At the r²SCAN level, N₁₁OSc₆Y₆ (P1) (far pair) shows a shortest distance between the two O atoms of 5.694 Å.